When trigonal Hf2SnSe6 (P-31m) is calculated with HSE06+D3, the volume of the conventional unit cell (Z = 1) is 236.4 Å³ and the volume per atom is 26.26 Å³. When monoclinic Gd8CuGa7O24 (P21/c) is calculated with r²SCAN, the volume of the conventional unit cell (Z = 2) is 896.8 Å³. We ran r²SCAN on orthorhombic HfCoSi (Pnma) and found that its volume of the conventional unit cell is 170.1 Å³ and its number of atoms in the cell is 12. We ran PW91 on D022 niobium trialuminide (I4/mmm) and found that its volume of the conventional unit cell is 128.6 Å³ and its number of formula units Z is 2. We ran r²SCAN on trigonal lithium hexafluorohafnate (Li2HfF6) (P312) and found that its volume of the conventional unit cell is 101.3 Å³ and its number of atoms in the cell is 9. When Ag3Al2GaS6 (P31m) is calculated with HSE, the volume of the conventional unit cell (Z = 1) is 223.1 Å³. We ran HSE on monoclinic BaV4O9 (P2/c) and found that its volume of the conventional unit cell (28 atoms) is 339.4 Å³ and its volume per atom is 12.12 Å³. When LiIn2PaS6 (R3) is calculated with r²SCAN, the volume of the conventional unit cell (hexagonal axes) is 679.5 Å³ and the number of formula units Z is 3. We ran r²SCAN on tetragonal CsSrBi (P4/nmm) and found that its volume of the conventional unit cell is 303.5 Å³, its number of atoms in the cell is 6 and its volume per atom is 50.58 Å³. When rhombohedral Sc2OS (R3m) is calculated with r²SCAN, the volume of the conventional unit cell (hexagonal axes, Z = 3) is 171.6 Å³. We ran PET-OMAD-S (machine-learned potential) on monoclinic SiGe3O8 (C2) and found that its volume of the conventional unit cell (24 atoms) is 352.6 Å³. We ran SevenNet-0 (machine-learned potential) on Cd7Se3Te4 (R3m) and found that its volume of the conventional unit cell (hexagonal axes, Z = 3) is 1410 Å³ and its volume per atom is 33.57 Å³. When WNb3Se4Te4 (P3m1) is calculated with rVV10, the volume of the conventional unit cell is 299.8 Å³ and the number of formula units Z is 1. We ran HSE on monoclinic MnSbO4 (P2/c) and found that its volume of the conventional unit cell is 130.6 Å³, its number of formula units Z is 2 and its volume per atom is 10.88 Å³. When monoclinic Ti4Ni2Pd3 (C2/m) is calculated with r²SCAN, the volume of the conventional unit cell (Z = 2) is 259.7 Å³. When tetragonal Ta3VRh4 (I4/mmm) is calculated with GGA-PBEsol, the volume of the conventional unit cell is 237.9 Å³ and the number of atoms in the cell is 16. We ran SevenNet-0 (machine-learned potential) on trigonal SrAlGeH (P3m1) and found that its volume of the conventional unit cell (Z = 1) is 79.49 Å³ and its volume per atom is 19.87 Å³. We ran LDA on TaW2Mo5 (I4/mmm) and found that its volume of the conventional unit cell is 245.8 Å³ and its number of atoms in the cell is 16. We ran PET-OMat-S (machine-learned potential) on orthorhombic Fe2Co (Fmmm) and found that its volume of the conventional unit cell is 137.6 Å³ and its number of formula units Z is 4. We ran GGA-PBE on orthorhombic Y2InN3 (Immm) and found that its volume of the conventional unit cell is 170.7 Å³ and its number of formula units Z is 2. We ran rigid-ion Morse (force field) on fresnoite (Ba2TiSi2O8) and found that its volume of the conventional unit cell is 381.5 Å³ and its number of formula units Z is 2. When trigonal CdHgZnS3 (P3m1) is calculated with PBE+D3(BJ), the volume of the conventional unit cell (Z = 1) is 143.0 Å³. We ran r2SCAN+rVV10 on monoclinic Sr9B8O7N12 (Pm) and found that its volume of the conventional unit cell (Z = 1) is 491.4 Å³. When orthorhombic LaSc2S3 (Immm) is calculated with GGA-PBE, the volume of the conventional unit cell is 244.9 Å³ and the number of formula units Z is 2.